1. monoclinic FeCo2Pt (space group P2/m): optB86b-vdW cell volume V 49.10 Å³, number of formula units Z 1, volume per atom 12.28 Å³
2. rhombohedral Li2TaSbO6 (space group R-3): PET-OMAD-S (machine-learned potential) cell volume V (hexagonal axes) 316.2 Å³, number of formula units Z 3, volume per atom 10.54 Å³
3. tetragonal Zr3TiO8 (space group I-42m): DFT (r2SCAN) cell volume V 265.9 Å³, number of formula units Z 2
4. 3C-BaRuO3: DFT (PBE) cell volume V 65.80 Å³, number of formula units Z 1
5. LiCoRe2O8 (space group C2/c): PBE+U cell volume V 557.3 Å³, number of formula units Z 4, volume per atom 11.61 Å³
6. rhombohedral MgPb4S3Se2 (space group R3m): DFT (r2SCAN) cell volume V (hexagonal axes) 993.1 Å³, number of formula units Z 3, volume per atom 33.10 Å³
7. orthorhombic LuPO4 (space group Cmcm): DFT (r2SCAN) cell volume V 309.6 Å³, number of atoms in the cell 24, volume per atom 12.90 Å³
8. cubic PdIn (space group Pm-3m): DFT (PBE) cell volume V 35.99 Å³, number of formula units Z 1
9. orthorhombic Ti6GaSb (space group Amm2): DFT (r2SCAN) cell volume V 273.4 Å³, number of atoms in the cell 16, volume per atom 17.09 Å³
10. orthorhombic PbCd4Se5 (space group Imm2): DFT (r2SCAN) cell volume V 615.2 Å³, number of formula units Z 2
11. monoclinic RbAuCl4 (space group C2/c): rVV10 cell volume V 680.2 Å³, number of formula units Z 4
12. cubic VRhGa2 (space group Fm-3m): DFT (r2SCAN) cell volume V (Z = 4) 224.5 Å³
13. monoclinic CaBiS2Br (space group C2/m): hybrid DFT (HSE06) cell volume V 556.8 Å³, number of formula units Z 4, volume per atom 27.84 Å³
14. rhombohedral Zr3CN (space group R32): DFT (PBEsol) cell volume V (hexagonal axes) 437.5 Å³, number of atoms in the cell 30
15. monoclinic CuZn5O6 (space group Cm): BLYP (remark: doubtful) cell volume V 306.5 Å³, number of atoms in the cell 24
16. 1T-SnS2: rVV10 cell volume V (3 atoms) 70.75 Å³, volume per atom 23.58 Å³
17. monoclinic LiH2N (space group Cm): PET-OMAD-S (machine-learned potential) cell volume V (8 atoms) 60.19 Å³
18. rhombohedral Cd3Zn2S4Te (space group R3m): HISS cell volume V (hexagonal axes) 736.9 Å³, number of formula units Z 3
19. rhombohedral HfCuF6 (space group R-3): DFT (PBEsol) cell volume V (hexagonal axes) 355.1 Å³, number of atoms in the cell 24
20. tetragonal BaSr2AlO4F (space group I4/mcm): DFT (r2SCAN) cell volume V 533.9 Å³, number of atoms in the cell 36, volume per atom 14.83 Å³
21. AuInS2 (space group P63/mmc): DFT (r2SCAN) cell volume V (8 atoms) 190.7 Å³
22. tetragonal ZrTcSb (space group I4/mmm): DFT (r2SCAN) cell volume V 245.8 Å³, number of atoms in the cell 12
23. chalcopyrite MgSnAs2 (space group I-42d): DFT (LDA) cell volume V 427.5 Å³, number of formula units Z 4, volume per atom 26.72 Å³
24. HfPtSi (space group Pnma): DFT (PBE) cell volume V 195.4 Å³, number of atoms in the cell 12